Calculated properties

film of hexagonal NbSe₂(0001) on orthorhombic CuSbS₂(001) by r2SCAN+rVV10 (remark: this method failed a lab check: work of separation) → work of separation 0.39 J/m²
C6H8CuIN2 (P21/c) by r2SCAN+rVV10 → elastic constant (C44) 7.5 GPa, elastic constant (C55) 6.3 GPa, elastic constant (C66) 2.9 GPa, elastic constant (C15) -5.3 GPa, elastic constant (C25) 1.6 GPa, elastic constant (C35) -0.3 GPa
triclinic CaGe₂O₅(110) slab by r2SCAN meta-GGA → surface ionization energy 6.9 eV
Br₄InPu (C2/c) by r2SCAN+rVV10 → hole mass (at 16° from the normal to the ab plane) 31 m_e
HfO₂₄Y₁₅ (C2) by r2SCAN meta-GGA → field gradient Vzz (Hf) -11.2 ×10²¹ V/m², field gradient's asymmetry (Hf) 0.42, quadrupole coupling size (Hf) 915 MHz, highest NQR line (Hf) 193 MHz
AgAu₂ (Pnma) by r2SCAN meta-GGA → mean Bader basin volume (Ag) 15.4 Å³, mean Bader basin volume (Au) 18.4 Å³
Ca₅InMg₄ (P4/mmm) by r2SCAN meta-GGA → interband ε2 (0.5 eV) 34, interband ε2 (0.75 eV) 10, interband ε2 (1 eV) 6.2, interband ε2 (1.25 eV) 9.3, interband ε2 (1.5 eV) 12, interband ε2 (2 eV) 9.4
BiF₆KRb (P3̄1c) by r2SCAN shifted to the HSE06 gap → direct absorption at 589 nm 0.00 per μm
P₅ScZr₄ (I4/mmm) by r2SCAN meta-GGA → plasma frequency 5.69 eV, rms Fermi velocity 7.40 ×10⁵ m/s, resistivity times mean free path 11.9 ×10⁻¹⁶ Ω m², lowest plasma frequency 5.21 eV, highest plasma frequency 5.91 eV, resistivity times mean free path along best axis 10.7 ×10⁻¹⁶ Ω m²
gallium(III) selenide (P3̄m1) by r2SCAN+rVV10 → net magnetic moment 0.0 μB per atom
Bi₅CuS₈ (C2), conduction-band electrons by r2SCAN+SOC (remark: The undoped crystal's own electrons and holes change the coefficient by 10 μV/K or more up to 10¹⁹ per cm³ at 300 K, up to 10²⁰ at 600 K and up to 10²⁰ at 900 K, and the second set's often at heavier doping and lower temperature too. Those values hang on the overlap, and on giving electrons and holes the same relaxation time. r2SCAN can close a real gap. HSE06 gives these bands a gap of 0.32 eV) → Seebeck coefficient at 600 K (doping 1e+18 per cm³) -22 μV/K, Seebeck coefficient at 600 K (doping 1e+19 per cm³) -32 μV/K, Seebeck coefficient at 600 K (doping 1e+20 per cm³) -75 μV/K
Tl3Er2TmTe6 (C2/m) by r2SCAN+rVV10 → distance to the next valence band 0.91 eV
Cs₂I₇Pb₂Rb (I4/mmm) by r2SCAN+rVV10 → field gradient Vzz (Cs) -2.69 ×10²¹ V/m², field gradient's asymmetry (Cs) 0.00, quadrupole coupling size (Cs) 0.223 MHz, highest NQR line (Cs) 0.048 MHz, field gradient Vzz (Rb) 0.53 ×10²¹ V/m², field gradient's asymmetry (Rb) 0.00
Mg₃S₈V₂ (R3̄m) by PBEsol+DMFT → theoretical band gap 0.8 eV
Ag₂Pb₂Sr (P4/nmm), fixed SrAg₂Sn₂ cell by r2SCAN meta-GGA (remark: doubtful) → density of states within about 0.2 eV of the Fermi level 0.466 states/eV per atom
Ge₂NZr₆ (P3̄1m), (112̄0)-plane biaxial strain: -1% by GGA-PBEsol → volume 20 Å³ per atom
C₁₀H₂₀Cl₃NbO₂ (P1̄) by r2SCAN+rVV10 → mean electron effective mass 45.00 electron masses
USiO4 (I41/amd) by r2SCAN+U → distance to the next valence band of its spin 0.15 eV
Mg2NiSn (P63/mmc) by r2SCAN meta-GGA → elastic constant (C11) 156 GPa, elastic constant (C12) 84.6 GPa, elastic constant (C13) 26.2 GPa, elastic constant (C33) 124 GPa, elastic constant (C44) 42.1 GPa
La₃PdPt₂Sn₃ (P6̄2m) by r2SCAN meta-GGA → colour CIELAB (L*) 76, colour CIELAB (a*) 2, colour CIELAB (b*) 5, colour CIELAB (C*) 6
CsCdCmSe3 (Cmcm) by r2SCAN+rVV10 → field gradient Vzz (Cs) 4.42 ×10²¹ V/m², field gradient's asymmetry (Cs) 0.21, quadrupole coupling size (Cs) 0.367 MHz, highest NQR line (Cs) 0.078 MHz, field gradient Vzz (Cd) -7.50 ×10²¹ V/m², field gradient's asymmetry (Cd) 0.04
CaCu₂Se₄Si (I4̄2m) by GGA-PBEsol → volume 23 Å³ per atom
Sr2LuRuO6 (P21/c) by r2SCAN meta-GGA → hole mass (along b) 2.6 m_e, hole mass (along a) 3.1 m_e
GaSbO4 (P21/c), at 600 K by r2SCAN meta-GGA → median free path (heat carriers) 18 nm, median speed (heat carriers) 3.7 km/s, median lifetime (heat carriers) 4.5 ps
KVO₂(IO₃)₂·H₂O (P2₁2₁2₁) by r2SCAN+SOC → r2SCAN gap with the coupling 3.30 eV
S₃Sc₅Se₃Y (Cm) by PET-OMat-S (machine-learned potential) → bulk modulus 87 GPa
InNb₂Ta (P4/mmm) by r2SCAN meta-GGA → reflectance (450 nm) 50 %, reflectance (550 nm) 61 %, reflectance (633 nm) 62 %, reflectance (650 nm) 62 %
Al₂N₃P₃Si₂Sr₂ (P1) by vdW-DF2 → mean electron effective mass 0.40 electron masses
F₂H₅InN₂ (P2₁/c) by r2SCAN+rVV10 → electron mass within layers 0.44 m_e, electron density of states mass 0.44 m_e, effective density of conduction states at 300 K 7.4e+18 per cm³, distance to the next conduction band 2.21 eV, hole mass 2.6 m_e, hole mass within layers 1.8 m_e
Ta15W (Pm-3m) by r2SCAN meta-GGA → electrons per atom (filled shells, Ta 5d) 4.0, band centre from the Fermi level (filled shells, Ta 5d) -1.75 eV, electrons per atom (filled shells, W 5d) 5.0, band centre from the Fermi level (filled shells, W 5d) -1.97 eV
Al₂Au₂Ba (I4/mmm) by r2SCAN meta-GGA → quadrupole coupling size (Al) 2.27 MHz, highest NQR line (Al) 0.681 MHz
In₂Nb₃S₆ (R32) by r2SCAN+rVV10 → resistivity times mean free path along worst axis 480 ×10⁻¹⁶ Ω m²